Computed values

r2SCAN+rVV10 gives Au2BrCl3 (P-1) a mass density of 6.25 g cm⁻³, an energy relative to competing phases of 72 meV/atom and an E_coh per atom of 2.46 eV atom⁻¹.

r2SCAN+rVV10 predicts that an AlAs(100)/ZnSe(100) junction, fit 2 has a valence band discontinuity ΔEv (positive if higher in AlAs) of 0.03 eV. In the lab, the interface of ZnSe with AlAs shows a valence band offset of 0.4 eV (AlAs's edge is the higher).

rev-vdW-DF2 predicts that a two-dimensional structure of ordered Sn0.5Ge0.5Te has a formation enthalpy of -0.04 eV atom⁻¹.

r2SCAN gives Ba2CoPtN (P4/mmm, no. 123) a ⟨ε2^inter⟩ (800–2500 nm) of 12.